DFT results

- CsGaP2 (P21): r²SCAN shear elastic modulus 21 GPa, Young's modulus 52 GPa
- Y₆Si₂SbTe₃ (C2/m, no. 12): r2SCAN+rVV10 shear elastic modulus 43.1 GPa, Young's modulus 106 GPa, negative ratio of transverse to axial strain 0.23, D_calc 5.41 g cm⁻³, K 66.4 GPa, universal elastic anisotropy (AU) 0.73
- Hf₂WMn₃ (R-3m, no. 166): r²SCAN shear elastic modulus 88.3 GPa, Young's modulus 226 GPa, negative ratio of transverse to axial strain 0.28, D_calc 12.6 g cm⁻³, K 171 GPa, universal elastic anisotropy (AU) 0.15
- Y₄NiAl (F-43m, no. 216): r²SCAN shear elastic modulus 27.0 GPa, Young's modulus 70.7 GPa, negative ratio of transverse to axial strain 0.31, D_calc 4.84 g cm⁻³, K 61.1 GPa, universal elastic anisotropy (AU) 0.02
- Al₈Si (I4/mmm, no. 139): r²SCAN shear elastic modulus 37.5 GPa, Young's modulus 99.3 GPa, negative ratio of transverse to axial strain 0.32, D_calc 2.88 g cm⁻³, K 93.4 GPa, universal elastic anisotropy (AU) 0.11
- YSc₅Mg₆ (Immm, no. 71): r²SCAN shear elastic modulus 31.5 GPa, Young's modulus 78.1 GPa, negative ratio of transverse to axial strain 0.24, D_calc 2.64 g cm⁻³, K 50.2 GPa, universal elastic anisotropy (AU) 3.1
- LiCu4Mg5(SO4)5F5 (P-1): r²SCAN shear elastic modulus 34 GPa, Young's modulus 86 GPa
- ScZr3Fe8 (R3m): r²SCAN shear elastic modulus 81.9 GPa, Young's modulus 204 GPa, negative ratio of transverse to axial strain 0.24, D_calc 7.15 g cm⁻³, K 133 GPa, universal elastic anisotropy (AU) 0.11
- La₄IrTe₂Se (P2/m, no. 10): r2SCAN+rVV10 shear elastic modulus 28.2 GPa, Young's modulus 73.6 GPa, negative ratio of transverse to axial strain 0.30, D_calc 7.26 g cm⁻³, K 62.3 GPa, universal elastic anisotropy (AU) 0.63
- Li4TeO5 (I4/m): r²SCAN shear elastic modulus 57 GPa, Young's modulus 134 GPa
- Ba₃TeSe₂ (Immm, no. 71): r2SCAN+rVV10 shear elastic modulus 21.6 GPa, Young's modulus 54.3 GPa, negative ratio of transverse to axial strain 0.26, D_calc 5.02 g cm⁻³, K 37.3 GPa, universal elastic anisotropy (AU) 1.2
- La3AgSnS7 (P63): r²SCAN shear elastic modulus 29.6 GPa, Young's modulus 76.3 GPa, negative ratio of transverse to axial strain 0.29, D_calc 5.00 g cm⁻³, K 60.7 GPa, universal elastic anisotropy (AU) 0.40 [expt.: density 5.158 g/cm³ (hexagonal, calculated from lattice parameters)]
- Mg₂CuGa₈ (P4/mmm, no. 123): r²SCAN shear elastic modulus 12.4 GPa, Young's modulus 34.9 GPa, negative ratio of transverse to axial strain 0.41, D_calc 5.84 g cm⁻³, K 63.5 GPa, universal elastic anisotropy (AU) 0.91
- KScTe₂ (R-3m, no. 166): r²SCAN shear elastic modulus 21 GPa, Young's modulus 52 GPa
- Ti₃Zn₂Sn (Cmmm, no. 65): r²SCAN shear elastic modulus 72.5 GPa, Young's modulus 178 GPa, negative ratio of transverse to axial strain 0.23, D_calc 6.49 g cm⁻³, K 110 GPa, universal elastic anisotropy (AU) 0.45
- ZnGaAlO₄ (Imma, no. 74): r²SCAN shear elastic modulus 98 GPa, Young's modulus 253 GPa
- Mg2Zr3Rh3 (P63/mcm): r²SCAN shear elastic modulus 36.0 GPa, Young's modulus 98.7 GPa, negative ratio of transverse to axial strain 0.37, D_calc 7.24 g cm⁻³, K 127 GPa, universal elastic anisotropy (AU) 0.18
- GaNbF₆ (R-3, no. 148): r²SCAN shear elastic modulus 3 GPa, Young's modulus 9 GPa
- Cu2MgO4 (Pca21): r²SCAN shear elastic modulus 58 GPa, Young's modulus 150 GPa
- CoIrAl₆ (P-6m2, no. 187): r²SCAN shear elastic modulus 74 GPa, Young's modulus 190 GPa
- Cu2Nb8O21 (C2/m): r²SCAN shear elastic modulus 86.9 GPa, Young's modulus 231 GPa, negative ratio of transverse to axial strain 0.33, D_calc 5.87 g cm⁻³, K 224 GPa, universal elastic anisotropy (AU) 0.56
- TaRuAs (F-43m, no. 216): r²SCAN shear elastic modulus 73.1 GPa, Young's modulus 196 GPa, negative ratio of transverse to axial strain 0.34, D_calc 11.3 g cm⁻³, K 207 GPa, universal elastic anisotropy (AU) 0.20
- Li₂SnTe₃ (Cc, no. 9): r²SCAN shear elastic modulus 9 GPa, Young's modulus 24 GPa
- Hf₃SiO₈ (P-43m, no. 215): r2SCAN+rVV10 shear elastic modulus 103 GPa, Young's modulus 272 GPa
- double perovskite Cs2NaFeCl6 (Fm-3m): r2SCAN+U+rVV10 shear elastic modulus 16.0 GPa, Young's modulus 40.1 GPa, negative ratio of transverse to axial strain 0.25, D_calc 3.42 g cm⁻³, K 26.9 GPa, universal elastic anisotropy (AU) 0.05
- WCrRh₆ (P-6m2, no. 187): r²SCAN shear elastic modulus 130 GPa, Young's modulus 338 GPa, negative ratio of transverse to axial strain 0.29, D_calc 12.8 g cm⁻³, K 272 GPa, universal elastic anisotropy (AU) 0.23
- Ta₂Ir₂GaSb (I-42d, no. 122): r²SCAN shear elastic modulus 82.7 GPa, Young's modulus 218 GPa, negative ratio of transverse to axial strain 0.32, D_calc 13.7 g cm⁻³, K 202 GPa, universal elastic anisotropy (AU) 0.15
- CuGa₅O₈ (F-43m, no. 216): r²SCAN shear elastic modulus 64.7 GPa, Young's modulus 174 GPa, negative ratio of transverse to axial strain 0.35, D_calc 6.22 g cm⁻³, K 188 GPa, universal elastic anisotropy (AU) 0.20
- CuMg₂InSe₄ (I-42m, no. 121): r2SCAN+rVV10 shear elastic modulus 19 GPa, Young's modulus 51 GPa
- La₂Rh₃IrP₄ (P-4m2, no. 115): r²SCAN shear elastic modulus 77.2 GPa, Young's modulus 201 GPa, negative ratio of transverse to axial strain 0.30, D_calc 8.86 g cm⁻³, K 166 GPa, universal elastic anisotropy (AU) 0.16
- Cu2ZrSe3 (C2/m): r2SCAN+rVV10 shear elastic modulus 26 GPa, Young's modulus 67 GPa
- Y2Cu2O2SeS (P4mm): r²SCAN shear elastic modulus 41.0 GPa, Young's modulus 107 GPa, negative ratio of transverse to axial strain 0.31, D_calc 5.90 g cm⁻³, K 92.8 GPa, universal elastic anisotropy (AU) 0.86